Q: What does r2SCAN give for germanium diselenide (P3₁21)?
A: The volume of the conventional unit cell (9 atoms) is 246.4 Å³ and the volume per atom is 27.38 Å³.

Q: What does HSE06 give for RhCoIr₂Ba₂B₄ (C222)?
A: The unit-cell volume (20 atoms) is 340.2 Å³.